{"formula": "periclase (magnesium oxide)", "case": "H_i–N_O complex", "xc": "HSE06", "remark": "N_O–H_i(+4) may not be converged", "metastable transition level above valence band (+4/+3) [eV]": 0.19, "metastable transition level below conduction band (+4/+3) [eV]": 6.35}
{"formula": "α-quartz germanium dioxide", "sg": "P3121", "case": "V_O–P_Ge complex", "xc": "r²SCAN", "metastable transition level above valence band (+2/+1) [eV]": 0.91}
{"formula": "IGZO", "sg": "P2/m", "case": "V_Zn–Al_Ga complex, an ordered alloy", "xc": "HSE06", "remark": "the host may rearrange around Al_Ga–v_Zn(0); Al_Ga–v_Zn can rearrange into a lower defect", "metastable transition level above valence band (0/-1) [eV]": 1.21, "metastable transition level below conduction band (0/-1) [eV]": 1.77}
{"formula": "zinc-blende gallium phosphide", "case": "V_P–S_P complex", "xc": "r²SCAN", "remark": "S_P–v_P can rearrange into a lower defect", "metastable transition level above valence band (+2/+1) [eV]": 0.58}
{"formula": "monoclinic zirconia", "sg": "P21/c", "case": "Y_Zr–Sr_Zr complex", "xc": "HSE06", "remark": "the host may rearrange around Sr_Zr–Y_Zr(-1)", "metastable transition level above valence band (-1/-2) [eV]": 2.19, "metastable transition level below conduction band (-1/-2) [eV]": 3.01}
{"formula": "hexagonal La2O3", "sg": "P-3m1", "case": "La vacancy", "xc": "r²SCAN", "metastable transition level above valence band (-2/-3) [eV]": 0.39}
{"formula": "α-alumina", "sg": "R-3c", "case": "Y_Al–N_O complex", "xc": "r²SCAN", "remark": "the host may rearrange around N_O–Y_Al(+3)", "metastable transition level above valence band (+3/+2) [eV]": 0.14}
{"formula": "wurtzite aluminum nitride", "sg": "P63mc", "case": "C_N–B_Al complex", "xc": "HSE06", "remark": "B_Al–C_N(+3) has rearranged away from the named sites", "metastable transition level above valence band (+4/+3) [eV]": 0.37, "metastable transition level below conduction band (+4/+3) [eV]": 5.23}